Formula & Symmetry & Method & Unit-cell volume (hexagonal axes) [Å³] & Number of formula units Z \\
\hline
Fe$_3$InO$_6$ & R3, #146 & DFT (PBEsol) & 313.1 & 3 \\